Computed values

Formula; Symmetry; Case; Method; Remark; Result
Ba2Sc2O5; Pnma; at 300 K; DFT (r2SCAN); -; "lattice contribution to the thermal conductivity 2.9 W/(m K); isotopically pure κph 2.9 W/(m K); phonon thermal conductivity κph in grains of size 100 nm 2.1 W/(m K); lattice contribution to the thermal diffusivity 1.4 mm²/s; isochoric volumetric heat capacity 2.12 MJ/(m³ K); mode-heat-capacity-weighted average anharmonic linewidth as a percentage of frequency 3.5"
MgBeGe2P4; I-4; -3.6% biaxial strain in the (001) plane; vdW-DF3-opt2; -; theoretical smallest direct gap 1.356 eV
N2H8CrO4; #12; -; r2SCAN + spin-orbit coupling; -; "spin-orbit-induced spin splitting in the valence band 0.00 meV; k-linear spin-splitting coefficient of the valence band 0.00 eV Å; magnitude of the conduction-band spin splitting 0.00 meV; spin-splitting parameter α of the conduction band 0.00 eV Å"
ordered ZnTe0.5Se0.5; #115; -; r2SCAN+rVV10 and r2SCAN; signs depend on the cell's orientation; "piezoelectric coefficient d15 -0.5 pC/N; piezoelectric coefficient d31 -0.4 pC/N"
Hg2SrO2Cl2; #14; -; DFT (r2SCAN); -; theoretical bandgap 2.18 eV
WNi2Pt; Pnma; -; DFT (r2SCAN); -; "ħω_p (intraband, unscreened) 3.53 eV; lowest unscreened intraband plasma energy over electric-field directions 2.27 eV; solar absorptance αs (opaque) 39 %; T_lum (film thickness 10 nm) 10 %; hyperbolic spectral bandwidth Δ(ħω) 0.00 eV; interband ε2 averaged over 800–2500 nm 36"
ordered Si0.5Ge0.5; #69; under an applied pressure of 2 GPa; GFN1-xTB (tight binding); -; lowest optical-branch frequency at the BZ center (negative for an imaginary mode) 79.10 cm^-1
fcc platinum(111)/rhombohedral Bi2Te2S(0001); -; -; r2SCAN+rVV10; -; shortest nearest-neighbor distance across the interface 2.54 Å